First-principles data

Sc2Cu2Al2InSn (Cmmm)
functional: r²SCAN
cell volume V: 284.4 Å³
number of formula units Z: 2

double perovskite CrO$_6$SbSr$_2$ (I4/m)
functional: r2SCAN+U
volume of the unit cell (Z = 2): 244.8 Å³

Th3Te (Pbcm)
functional: PBEsol
volume of the unit cell (16 atoms): 494.2 Å³

Ba$_3$Cu$_2$O$_5$Sc$_2$Te$_2$ (I4/mmm)
functional: LDA
volume of the conventional unit cell (28 atoms): 490.5 Å³